First-principles data

crystal	symmetry	case	theory	remark	result	expt.
Rb₂TbScTe₄	P2/m	Zr-on-Tb substitution	r²SCAN+rVV10 with HSE06 band edges	-	emission bandwidth at 300 K for hole capture by a center of charge 0 0.27 eV	-
ordered In₀.₃₇₅Al₀.₆₂₅As₀.₃₇₅Sb₀.₆₂₅	R3m	on the lattice of Ga3Al5As3Sb5	r2SCAN	-	elastic constant C33 138.0 GPa; elastic constant C44 26.12 GPa; VRH Poisson's ratio 0.325; polycrystalline longitudinal elastic wave velocity v_l 4.822 km s⁻¹; transverse wave speed c_T in a polycrystalline solid 2.453 km s⁻¹; elastic Debye temperature θ_D 273.6 K	-
tantalum diarsenide	P-1	-	r2SCAN	-	a-axis length 3.418 angstrom; length of lattice vector b 4.984 angstrom; lattice parameter c 7.028 angstrom; density 10.14 g/cm^3; mean nearest-neighbour (NN) spacing 2.601 angstrom; mean nearest-neighbour distance of As 2.569 angstrom	TaAs2 (NbAs2 type, C2/m): density = 10.34 g/cm³ (X-ray density, X-ray diffraction)
cobalt metaborate	C2/c	spins up-up-down-down	PBEsol+U	doubtful: the run may have ended in a false, metastable or unconverged electronic or spin state	ΔE with respect to the parallel-spin start 205.9 meV per Co atom	-
Li₄UO₅	I4/m	-	r2SCAN	-	average volume per atom 10 A^3/atom	-
BiAuS₂	Cm	-	r²SCAN+rVV10	-	C44 17.2 GPa; C55 6.3 GPa; C66 13.7 GPa; C15 6.6 GPa; C25 -1.5 GPa; C35 -2.5 GPa	-
Sn2GeSi	I-42d	interstitial N	r2SCAN	-	relaxation volume of one N interstitial 4.4 Å3; net cell magnetic moment change ΔM for one added N atom 0.98 Bohr magnetons	-
Ag₂MnSnS₄	Pmn2₁	-	r2SCAN	-	average self-force constant of Ag 45 N/m; average self-force constant of Mn 103 N/m; average self-force constant of Sn 217 N/m; average self-force constant of S 124 N/m	-
ordered Mg₀.₇₅Zn₀.₂₅O	P-6m2	-	BEEF-vdW	-	formation enthalpy -2.4 eV/atom	-
ThRuHg	Cmcm	-	r2SCAN	-	bandwidth of hyperbolic dispersion 0.00 eV; average imaginary part of the interband relative permittivity (800–2500 nm) 53	-
La5Y3O12	I212121	-	r2SCAN	-	single-axis rms displacement u_rms (La, 298 K) 0.069 angstrom; single-axis rms displacement u_rms (Y, 298 K) 0.069 angstrom; single-axis rms displacement u_rms (O, 298 K) 0.085 angstrom	-
Cu₂GeO₃	Imm2	-	r²SCAN + spin-orbit coupling	The undoped crystal's own electrons and holes change the coefficient by 10 μV/K or more up to 10²⁰ per cm³ at 300 K, up to 10²¹ at 600 K and up to 10²¹ at 900 K, and the second set's often at heavier doping and lower temperature too. Those values, of which some even have their sign reversed, hang on the gap, and on giving electrons and holes the same relaxation time. r2SCAN can close a real gap. HSE06 gives these bands a gap of 1.30 eV	relaxation-time-normalized electrical conductivity of the undoped crystal parallel to the c axis at 300 K 0.86 ×10¹⁸ per Ω m s; relaxation-time-normalized electrical conductivity of the undoped crystal parallel to the c axis at 600 K 2.6 ×10¹⁸ per Ω m s; relaxation-time-normalized electrical conductivity of the undoped crystal parallel to the c axis at 900 K 5.4 ×10¹⁸ per Ω m s	-